DFT results

compound & space group & method & result \\
\hline
orthorhombic lutetium zinc germanide Lu4Zn5Ge6 & Cmc21 & r2SCAN meta-GGA & mean Bader charge on lutetium atoms 1.63 e; mean Bader charge on zinc atoms 0.12 e; mean Bader charge on germanium atoms -1.19 e \\
V2AuAl & P4/mmm & r2SCAN meta-GGA & mean Bader charge on vanadium atoms 0.68 e; mean Bader charge on gold atoms -2.35 e; mean Bader charge on aluminum atoms 1.00 e \\
monoclinic LiPO3 & P21/c & r2SCAN meta-GGA & mean Bader charge on lithium atoms 0.91 e; mean Bader charge on phosphorus atoms 3.87 e; mean Bader charge on oxygen atoms -1.60 e \\
orthorhombic U2Os2Zn intermetallic & Immm & r2SCAN meta-GGA & mean Bader charge on uranium atoms 1.15 e; mean Bader charge on osmium atoms -1.17 e; mean Bader charge on zinc atoms 0.04 e \\
MoPdPt14 & P4/mmm & r2SCAN meta-GGA & mean Bader charge on molybdenum atoms 1.33 e; mean Bader charge on palladium atoms 0.18 e; mean Bader charge on platinum atoms -0.11 e \\
trigonal Cs2TlSb2Cl9 & P-3m1 & r2SCAN+rVV10 & mean Bader charge on cesium atoms 0.88 e; mean Bader charge on thallium atoms 0.83 e; mean Bader charge on antimony atoms 1.67 e; mean Bader charge on chlorine atoms -0.66 e \\
monoclinic hafnium titanium palladium arsenide Hf2TiPd4As4 & Pm & r2SCAN meta-GGA & mean Bader charge on hafnium atoms 1.77 e; mean Bader charge on titanium atoms 1.45 e; mean Bader charge on palladium atoms -0.45 e; mean Bader charge on arsenic atoms -0.80 e \\
hexagonal hafnium zirconium iridium antimonide Hf3Zr3IrSb2 & P-62m & r2SCAN meta-GGA & mean Bader charge on hafnium atoms 1.13 e; mean Bader charge on zirconium atoms 1.08 e; mean Bader charge on iridium atoms -2.92 e; mean Bader charge on antimony atoms -1.86 e \\
CoFeS2 & Aem2 & r2SCAN+rVV10 & mean Bader charge on cobalt atoms 0.65 e; mean Bader charge on iron atoms 0.99 e; mean Bader charge on sulfur atoms -0.82 e \\
monoclinic MnCo5Pt6 intermetallic & P2/m & r2SCAN meta-GGA & mean Bader charge on manganese atoms 0.99 e; mean Bader charge on cobalt atoms 0.57 e; mean Bader charge on platinum atoms -0.64 e \\
tetragonal CaPtGa3 intermetallic & I4mm & r2SCAN meta-GGA & mean Bader charge on calcium atoms 1.43 e; mean Bader charge on platinum atoms -1.50 e; mean Bader charge on gallium atoms 0.02 e \\
orthorhombic radium nickel hydride RaNiH4 & Cmcm & r2SCAN meta-GGA & mean Bader charge on radium atoms 1.44 e; mean Bader charge on nickel atoms 0.17 e; mean Bader charge on hydrogen atoms -0.40 e \\
trigonal Cm2CF2 & P-3m1 & r2SCAN meta-GGA & mean net atomic charge of curium from Bader analysis 1.85 e; mean Bader charge on carbon atoms -2.04 e; mean Bader charge on fluorine atoms -0.83 e \\
orthorhombic Ta3Al intermetallic & Cmcm & r2SCAN meta-GGA & mean Bader charge on tantalum atoms -0.04 e; mean Bader charge on aluminum atoms 0.11 e \\
K2Ca2(CO3)3 & R3 & r2SCAN meta-GGA & mean Bader charge on potassium atoms 0.88 e; mean Bader charge on calcium atoms 1.66 e; mean Bader charge on carbon atoms 2.33 e; mean Bader charge on oxygen atoms -1.34 e \\
Sr2(NO3)(OH)3 & P-62m & r2SCAN meta-GGA & mean Bader charge on strontium atoms 1.65 e; mean Bader charge on nitrogen atoms 0.88 e; mean Bader charge on hydrogen atoms 0.53 e; mean Bader charge on oxygen atoms -0.96 e \\
La2SnBi5 & Cmmm & r2SCAN+rVV10 & mean Bader charge on lanthanum atoms 1.44 e; mean Bader charge on tin atoms -0.37 e; mean Bader charge on bismuth atoms -0.50 e \\
orthorhombic potassium chromium fluoride KCr3F9 & Amm2 & r2SCAN+U & mean Bader charge on potassium atoms 0.94 e; mean Bader charge on chromium atoms 1.95 e; mean Bader charge on fluorine atoms -0.76 e \\
monoclinic C9H14O6 & P21 & r2SCAN+rVV10 & mean Bader charge on carbon atoms 0.46 e; mean Bader charge on hydrogen atoms 0.22 e; mean Bader charge on oxygen atoms -1.20 e \\
orthorhombic yttrium aluminum selenide YAlSe3 & Ama2 & r2SCAN+rVV10 & mean Bader charge on yttrium atoms 1.98 e; mean Bader charge on aluminum atoms 2.22 e; mean Bader charge on selenium atoms -1.40 e \\
orthorhombic YGa5 intermetallic & Cmmm & r2SCAN meta-GGA & mean Bader charge on yttrium atoms 1.52 e; mean Bader charge on gallium atoms -0.30 e \\
tetragonal Co4Rh3 intermetallic & I4/mmm & r2SCAN meta-GGA & mean Bader charge on cobalt atoms 0.18 e; mean Bader charge on rhodium atoms -0.24 e \\
trigonal Ac2O2Se & P-3m1 & r2SCAN meta-GGA & mean Bader charge on actinium atoms 2.16 e; mean Bader charge on oxygen atoms -1.46 e; mean Bader charge on selenium atoms -1.40 e \\
monoclinic rubidium scandium thorium telluride Rb3ScTh2Te6 & C2/m & r2SCAN+rVV10 & mean Bader charge on rubidium atoms 0.76 e; mean Bader charge on scandium atoms 1.63 e; mean Bader charge on thorium atoms 1.91 e; mean Bader charge on tellurium atoms -1.29 e \\